First-principles data

[r2SCAN with HSE06 band edges] VZn3/SiGe(001) stack (remark: this method failed its lab check): electron barrier height = 0.68 eV, hole barrier height = 0.35 eV
[DFT (r2SCAN)] tetragonal MgAg2SnTe4 (space group #82), +2.4% uniaxial deformation along [100]: volume = 33.8 Å^3/atom
[hybrid DFT (HSE06)] tetragonal Fr4CrTe4 (space group #121): calculated smallest valence-to-conduction band separation at the same k-point = 1.25 eV, calculated band-gap energy (incl. SOC) = 1.09 eV
[r2SCAN+D4] monoclinic NbTeCl (100) (space group #12): workfunction = 4.94 eV
[r2SCAN+U] rhombohedral FeGaF6 (space group #148): one-dimensional rms displacement of Fe atoms at 0 K = 0.039 angstrom, one-dimensional rms displacement of Ga atoms at 0 K = 0.037 angstrom, one-dimensional rms displacement of F atoms at 0 K = 0.062 angstrom
[PBEsol on HSE06 bands + spin-orbit coupling] cubic ordered Ga0.75Al0.25Sb (space group #215): orientation-averaged electron mobility at 300 K = 4205 cm² V⁻¹ s⁻¹, directionally averaged hole mobility at 300 K = 790.1 cm² V⁻¹ s⁻¹
[r2SCAN+rVV10] triclinic C8H8OS2 (space group #2): conduction-band effective mass = 12.00 m0
[hybrid DFT (HSE06)] MgIn2GeO6 (space group R-3): formation energy from the elements = -1.87 eV atom⁻¹